First-principles data

| Crystal | Symmetry | Case | Method | Remark | Result | expt. |
|---|---|---|---|---|---|---|
| V3Mn2Ga2 | R-3m | - | DFT-r2SCAN | - | number of electrons in occupied 3d states per V atom 4.0; normalized first moment of the occupied V 3d projected density of states about E_F -1.64 eV; number of electrons in occupied 3d states per Mn atom 5.8; normalized first moment of the occupied Mn 3d projected density of states about E_F -2.58 eV; number of electrons in occupied 4s states per Ga atom 1.2; normalized first moment of the occupied Ga 4s projected density of states about E_F -7.52 eV | - |
| TaS2H | R3m | neutral Ta vacancy, 28-atom cell | r²SCAN+D3(BJ) | - | avg. 1NN radial relaxation around the defect (+ outward, − inward) -0.127 angstrom; largest displacement magnitude among host-lattice atoms 0.128 angstrom | - |
| LaCuTa2O7Cl | P4/mmm | - | r²SCAN+U | - | maximum integrated spin magnetization within an atomic sphere 0.68 μB | LaCuTa2O7Cl (phase not stated): ordered moment = 0.69 μB (for Cu, neutron diffraction) |
| Hf3Cu2Al3 | Cmcm | - | DFT-r2SCAN | - | hyperbolic window width 0.00 eV; mean interband ε″ (800–2500 nm) 37 | - |
| Pb2B2O5 | P1 | substitutional Si on the B site, site 1a at 0.2 0.35 0.01, in the growth that favours it most | r²SCAN with HSE06 band edges | further charges may be stable | formation energy E_f of the defect with charge +1 for a Fermi level at the top of the valence band -1.82 eV | - |
| Hg2Zn4S3Te3 | P3m1 | - | DFT-PBEsol | - | lowest optical phonon frequency at Γ (imaginary shown as negative) 12.23 1/cm | - |
| Cd3ZnS4 | P-43m | Cd and Zn on each other's sites, charge: 0 | DFT-r2SCAN | - | energy required to interchange two atoms on nearby lattice sites -0.01 eV | - |
| Ba2BiTcO6 | I4/m | - | DFT-r2SCAN | - | m* of holes parallel to the (001) plane 4.8 mₑ; hole effective mass along the c axis 14 mₑ | - |